[r²SCAN+U] Li3MnV4O12 (P1): energy above the convex hull = 50 meV atom⁻¹, calculated density = 3.19 g cm⁻³
[r2SCAN] TiCo2AsP (P3m1), superlattice with 3/3 periodicity: computed band gap = 0.00 eV
[r2SCAN] Zn4In5RhV2O18 (C2/m): magnetization M = 0.00 μB/atom
[HSE06] Cs2RbZrCl6 (R-3m): computed minimum direct energy gap = 1.66 eV
[r²SCAN on a learned potential's paths] ThSi2-type YSi2, v_Si migration, path: the easiest: activation barrier for hopping = 0.10 eV
[HSE06] AuInTe2 (Pccm): computed band gap = 1.01 eV
[r²SCAN+rVV10 with HSE06 band edges] SnS/GeS heterobilayer (remark: this method failed a lab check: barrier for holes): VBO (bottom layer relative to the top layer) = -0.346 eV
[r²SCAN+rVV10] CaIn2As (Amm2): unscreened intraband plasma energy = 4.96 eV, unscreened plasma energy (minimum over polarisation directions) = 3.45 eV, position of the lowest plasmon resonance = 12.71 eV, opaque-surface solar absorptance α_sol = 40 %, light transmittance τv of a 10 nm layer = 24 %, spectral width of the indefinite-permittivity range = 0.00 eV